Simulation summary

BiAsN (Cm, no. 8), (001) surface plane, terminated by N over N, from the bulk band edges by r2SCAN+rVV10 → surface ionization energy 3.81 eV
Pt₆ScU (P4/mmm, no. 123) by r2SCAN → formation energy -1.00 eV per atom
FeSrTl₂Br₆ (P1̄, no. 2) by r2SCAN+U+rVV10 → sizes of spin moments (with spin-orbit coupling, Fe) 3.63 μB
Au₄Pd₃Ti (Immm, no. 71) by r2SCAN → elastic constant (C11) 220 GPa, elastic constant (C12) 158 GPa, elastic constant (C13) 147 GPa, elastic constant (C22) 217 GPa, elastic constant (C23) 129 GPa, elastic constant (C33) 209 GPa